Computed values

Cs2ClF (R-3m) was studied in r2SCAN+rVV10, where its density equals 4.05 g/cc, its decomposition energy (negative if stable) equals 43 meV/atom and its cohesion energy equals 3.53 eV per atom.
Mn1 S1 (P63/mmc, hexagonal) was studied in r2SCAN, where its density equals 4.25 g/cc, its decomposition energy (negative if stable) equals 30 meV/atom and its cohesion energy equals 4.18 eV per atom. As measured, Mn1 S1 (Fm-3m) has a cohesive energy of 773 kJ/mol (heats of formation). As measured, Mn1 S1 (α, Fm-3m) has a density of 3.99 g/cm³ (pycnometry).
Within r2SCAN, tetragonal SrTiO3 (I4/mcm, tetragonal) is found to have a density of 5.11 g/cc, a decomposition energy (negative if stable) of -47 meV/atom and a cohesion energy of 6.45 eV per atom. Experimentally, SrTiO3 (tausonite, cubic perovskite, Pm-3m) has a density of 5.12 g/cm³.
Au5 Cs1 Se3 (Ibam, orthorhombic) was studied in PBE, where its density equals 7.87 g/cc, its decomposition energy (negative if stable) equals 64 meV/atom and its cohesion energy equals 2.94 eV per atom.
Within r2SCAN+U, NiMnUO6 (P312) is found to have a density of 7.51 g/cc.
Within r2SCAN+U+rVV10, CoRuI5 (C2/m) is found to have a density of 5.89 g/cc, a decomposition energy (negative if stable) of 19 meV/atom and a total DOS at the Fermi energy of 0.53 per eV per atom.
Within r2SCAN, Mg2RhB6 (C2/m) is found to have a density of 4.14 g/cc, a cohesion energy of 5.24 eV per atom and a total DOS at the Fermi energy of 0.273 per eV per atom.
Within r2SCAN+rVV10, Ag1 Ba2 F6 (I4/mmm, tetragonal) is found to have a density of 5.78 g/cc, a decomposition energy (negative if stable) of 33 meV/atom, a cohesion energy of 4.67 eV per atom and a total DOS at the Fermi energy of 0.07 per eV per atom.
Ac2NiPdO6 (P21/c) was studied in r2SCAN+U, where its density equals 9.27 g/cc and its decomposition energy (negative if stable) equals -51 meV/atom.
cubic antiperovskite Ca3PN was studied in r2SCAN+rVV10, where its density equals 2.67 g/cc, its decomposition energy (negative if stable) equals 27 meV/atom and its cohesion energy equals 4.25 eV per atom.
Li1 Lu2 Ru1 (Fm-3m, cubic) was studied in r2SCAN+rVV10, where its density equals 9.97 g/cc, its decomposition energy (negative if stable) equals 6 meV/atom, its cohesion energy equals 4.69 eV per atom and its total DOS at the Fermi energy equals 0.60 per eV per atom.
VCrC2 (P63/mmc) was studied in r2SCAN, where its density equals 6.05 g/cc, its cohesion energy equals 6.01 eV per atom and its total DOS at the Fermi energy equals 0.496 per eV per atom.
Ga1 H1 Mn1 Ni2 (P4/mmm, tetragonal) was studied in r2SCAN, where its density equals 8.08 g/cc, its decomposition energy (negative if stable) equals 71 meV/atom, its cohesion energy equals 3.78 eV per atom and its total DOS at the Fermi energy equals 0.45 per eV per atom.
A15 V3Ir was studied in r2SCAN, where its density equals 10.65 g/cc, its ⟨dNN⟩ equals 2.448 Å, its lattice parameter a equals 4.756 Å and its average distance from the Ir site to its 12 nearest neighbors equals 2.659 Å. In experiments on it, a = 4.788 Å (A15).
Pt1 Ru1 Ta1 (I4mm, tetragonal) was studied in r2SCAN, where its density equals 16.62 g/cc, its cohesion energy equals 7.02 eV per atom and its total DOS at the Fermi energy equals 0.54 per eV per atom.
Within r2SCAN, HfBi2 (I4/mcm) is found to have a density of 12.56 g/cc, a decomposition energy (negative if stable) of -5 meV/atom, a cohesion energy of 3.81 eV per atom and a total DOS at the Fermi energy of 0.26 per eV per atom.